Cr2O4F (P4/n) by r²SCAN => unit cell volume 162.3 Å³, number of atoms in the cell 14, volume per atom 11.59 Å³
Lu2O2S (P-3m1) by HSE06 => unit cell volume 77.45 Å³, number of atoms in the cell 5
tetragonal AgCdCuSiTe4 (I-4) by PET-OMat-S (machine-learned potential) => volume of the conventional unit cell (Z = 2) 487.3 Å³, volume per atom 30.46 Å³
cubic CoMgRuZr (F-43m) by HISS (remark: doubtful: a missing or small moment may come from starting with too little spin, or none) => volume of the unit cell 241.5 Å³, number of formula units Z 4